Calculated properties

Task: estimate the r²SCAN result for MnSiY in P4/nmm, No. 129 (remark: other calculations of this phase find no net moment).
Answer: total moment μ_tot 1.98 μB per formula unit

Q: What does TM give for Al3Fe4In3Mn2 in I4/mmm, No. 139 (remark: another spin order may be lower)?
A: The magnetic moment is 12.00 μB per formula unit.

Q: What does GGA-PBEsol give for MnFeIrSn in Pmmm (remark: another spin order may be lower)?
A: The net moment per formula unit is 5.70 μB.

Task: estimate the r²SCAN result for ZnInHfN3 in P21.
Answer: magnetic moment 0.00 μB/formula unit